DFT results

## K₄Pb₉ (space group P2₁/m)
DFT (r2SCAN) results
unit cell volume: 2052 Å³
number of atoms in the cell: 52
volume per atom: 39.47 Å³

## Y₅Pd₄Cu (space group P4/mmm)
DFT (r2SCAN) results
cell volume (10 atoms): 212.9 Å³
volume per atom: 21.29 Å³

## Rh2CuAl (space group P4mm)
DFT (r2SCAN) results
volume of the unit cell: 52.31 Å³
number of formula units Z: 1

## InBiSbTe (space group P-1)
DFT (PBEsol) results
volume of the conventional unit cell (8 atoms): 244.5 Å³

## HfIrGe (space group P6̄m2)
mBEEF results
unit cell volume (3 atoms): 47.61 Å³

## ZrTiSi₂ (space group Pmn2₁)
PET-MAD-S 1.6 (machine-learned potential) results
unit-cell volume (8 atoms): 130.1 Å³

## CsInS₂ (space group C2/c)
r2SCAN+SOC results
unit cell volume (Z = 4): 565.3 Å³

## Ge2B2O7 (space group C2/m)
DFT (r2SCAN) results
unit-cell volume: 186.3 Å³
number of formula units Z: 2